DFT (r2SCAN) gives Li3AgF4 [Pm-3m] a unit cell volume (8 atoms) of 90.64 Å³.